DFT results

Formula & Symmetry & Theory & net magnetization [μ_B/atom] \\
\hline
PuP5 & P2_1/m, No. 11 & DFT-r2SCAN & 0.0 \\